First-principles data

compound  space group  functional  result
In3AlP2As2  Cm  DFT-LDA  conventional cell volume 396.7 Å³; number of formula units Z 2; volume per atom 24.79 Å³
V2Sn  I4/mmm  r2SCAN+SOC  unit cell volume (6 atoms) 93.97 Å³
NaSbSe2  R-3m  BEEF-vdW  unit-cell volume (hexagonal axes) 320.3 Å³; number of atoms in the cell 12
BeCdSSe  P3m1  HSE  conventional cell volume 83.95 Å³; number of atoms in the cell 4; volume per atom 20.99 Å³
AgFe3(CO3)4  R32  r2SCAN+U  conventional cell volume (hexagonal axes) 626.4 Å³; number of formula units Z 3
TiTaWAg  P4mm  GGA-PBEsol  unit cell volume 66.19 Å³; number of atoms in the cell 4
CsCrNpS4  P-1  r2SCAN+rVV10  unit cell volume 381.2 Å³; number of atoms in the cell 14
GeTi3C3Sn  Pmmm  r²SCAN  conventional cell volume 102.4 Å³; number of formula units Z 1
SrLa12Sn2TcO24  P1  r²SCAN  conventional cell volume 697.6 Å³; number of formula units Z 1
ScCu4Al  F-43m  HSE  cell volume V (Z = 4) 337.1 Å³; volume per atom 14.05 Å³
CaNiZnSi2  I-4m2  HSE12s  cell volume 163.2 Å³; number of formula units Z 2
Ge9SnSi2  Cm  optB88-vdW  unit-cell volume 587.3 Å³; number of formula units Z 2
Ba2Pd6GaAs  R-3m  r²SCAN  conventional cell volume (hexagonal axes) 657.5 Å³; number of atoms in the cell 30
Mn3CoN  R3m  PET-OMat-S (machine-learned potential)  cell volume (hexagonal axes, Z = 3) 162.1 Å³
Mg4S3Te  P3m1  PET-OMat-S (machine-learned potential)  unit cell volume 204.7 Å³; number of formula units Z 1
InAl7As8  F-43m  r2SCAN+rVV10  unit cell volume 1494 Å³; number of formula units Z 4